Computed values

CsPbBeCl$_5$ (No. 15)
functional: r2SCAN+rVV10
mean Bader basin volume (Cs): 38.8 Å³
mean Bader basin volume (Pb): 24.8 Å³
mean Bader basin volume (Be): 1.9 Å³
mean Bader basin volume (Cl): 34.4 Å³

Sr2ScGeSe5 (Cmc21)
functional: r2SCAN+rVV10
mean Bader basin volume (Sr): 19.4 Å³
mean Bader basin volume (Sc): 11.4 Å³
mean Bader basin volume (Ge): 16.4 Å³
mean Bader basin volume (Se): 33.6 Å³

Rb$_3$HIBr (No. 12)
functional: r2SCAN+rVV10
mean Bader basin volume (Rb): 30.6 Å³
mean Bader basin volume (H): 24.0 Å³
mean Bader basin volume (I): 62.0 Å³
mean Bader basin volume (Br): 48.8 Å³

C$_{28}$H$_{20}$N$_6$ (No. 2)
functional: r2SCAN+rVV10
mean Bader basin volume (C): 9.9 Å³
mean Bader basin volume (H): 6.3 Å³
mean Bader basin volume (N): 22.0 Å³

HfTi$_2$GaC (No. 123)
functional: DFT-r2SCAN
mean Bader basin volume (Hf): 14.9 Å³
mean Bader basin volume (Ti): 11.4 Å³
mean Bader basin volume (Ga): 25.3 Å³
mean Bader basin volume (C): 13.8 Å³

Y$_2$RhSn (No. 123)
functional: DFT-r2SCAN
mean Bader basin volume (Y): 16.2 Å³
mean Bader basin volume (Rh): 27.1 Å³
mean Bader basin volume (Sn): 33.8 Å³

CrCoPt2 (P4/mmm)
functional: DFT-r2SCAN
mean Bader basin volume (Cr): 9.7 Å³
mean Bader basin volume (Co): 10.6 Å³
mean Bader basin volume (Pt): 17.8 Å³

Ca$_6$Zn$_2$Sn (No. 71)
functional: DFT-r2SCAN
mean Bader basin volume (Ca): 18.7 Å³
mean Bader basin volume (Zn): 41.9 Å³
mean Bader basin volume (Sn): 64.0 Å³